Fe2CuAl3 (space group #123) was studied in GGA-PBEsol, where its total magnetic moment equals 0.34 μB per formula unit.
BaTb2Se4 (space group #62) was studied in r²SCAN (remark: 4f moments left out), where its total magnetic moment equals 0.00 μB per formula unit.
Within r2SCAN+rVV10, CsZn4P3 (space group #166) is found to have a total magnetic moment of 0.00 μB per formula unit.
Within r2SCAN+rVV10, TlAgSe (space group #129) is found to have a total magnetic moment of 0.00 μB per formula unit.
Within HSEsol, MgCd7Te8 (space group #216) is found to have a total magnetic moment of 0.00 μB per formula unit.
Zr6OsBi2 (space group #189) was studied in r²SCAN, where its total magnetic moment equals 0.00 μB per formula unit.
K42Ag10MnTe27 (space group C2) was studied in r²SCAN (remark: the magnetic order is undecided), where its total magnetic moment equals 5.00 μB per formula unit.
Within GGA-PBEsol, K3PdC2 (space group Pmmm) is found to have a total magnetic moment of 0.00 μB per formula unit.